Calculated properties

Compound & Symmetry & Case & Theory & Result \\
\hline
MgHgS2 & I41/amd & - & r2SCAN & V/N 19.7 Å³ per atom \\
CaBiO3 & R3, no. 146 & for T = 600 K & r2SCAN & lattice thermal conductivity κL of an individual 100 nm crystallite along the a axis 1.8 W/(m·K); lattice thermal conductivity along the b axis within a single 100 nm grain 1.8 W/(m·K); phonon thermal conductivity in the c direction inside one 100 nm grain 1.5 W/(m·K) \\